V2Ni9Sn in P4/mmm / r2SCAN / average spin moment ms per V site including the moments it induces 0.77 μB
tetragonal Pt3NiLa2Si4 in P-4m2, #115 / r2SCAN / transition temperature Tc calculated with μ* set to 0.10 6.7 K / transition temperature Tc calculated with μ* set to 0.16 4.2 K
AlGeO3 in P-31m, (11-20) surface, ending in 2 O over O, from the bulk band edges / HSE06 / valence band maximum below the vacuum level 9.16 eV
glassy Ge-Te-Sb (38 at.% Te and 20 at.% Sb, balance Ge) / r²SCAN+rVV10 (remark: a learned potential made the glass) / density 5.649 g/cm3 / Young's modulus 33.1 GPa / average CN 3.11 / mean nearest-neighbour bond distance 2.700 Å / energy of formation from the elements 0.0851 eV/atom
Ge/Si0.8125Ge0.1875 interface, (001) orientation, at the in-plane lattice constant of Si0.21875Ge0.78125 / HSE06 + spin-orbit coupling / conduction band lineup (Si0.8125Ge0.1875 measured from Ge) -0.592 eV / valence band lineup (Ge measured from Si0.8125Ge0.1875) 0.546 eV / computed energy gap of Ge 0.708 eV / computed energy gap of Si0.8125Ge0.1875 0.662 eV
triclinic BiHgNaBr3Cl3 in P1, #1 / r2SCAN / lowest zone-centre optic mode frequency (negative when imaginary) 30.50 cm⁻¹ / mean clamped-ion dielectric constant 3.365 / mean long-wavelength refractive index 1.835
Ca0.1Sr0.9MoO4 in I41/a, random alloy / HSE06 / computed band-gap energy (incl. SOC) 5.20 eV / computed bowing constant of the band gap 0.09 eV
hexagonal ZnO(11-20)/fluorite CaF2(110) stack, coincidence cell 3 / r²SCAN+rVV10 / ideal work of separation (W_sep) 0.693 J/m^2 / shortest distance across the interface 1.98 Å / interface dipole barrier 1.11 eV
triclinic Co3Fe4P6O24 in P-1, #2 / r²SCAN+U and HSE06 / optical dielectric constant 3.48 / ε_ionic 6.15 / optical refractive index 1.87 / birefringence δ 0.060 / below-gap reflectance 0.091 / optical polarizability 44.3 Å³ per formula unit
monoclinic HoKP4O12 in C2/c, #15, at 600 kelvin / r2SCAN / wavenumber below which vibrational modes carry 50% of the heat current 70 cm⁻¹ / wavenumber below which vibrational modes carry 90% of the heat current 743 cm⁻¹
monoclinic AuCu2NaCl8 in P2/m, #10 / HSE06 / computed energy band gap 2.52 eV
3R-WS2 in R3m, #160, sulfur-site fluorine (FS), site 3a: 0 0 0.42 / r²SCAN+rVV10 with HSE06 band edges / no. of unpaired e⁻ (charge +1) 0.00 / no. of unpaired e⁻ (charge 0) 1 / no. of unpaired e⁻ (charge -1) 0.00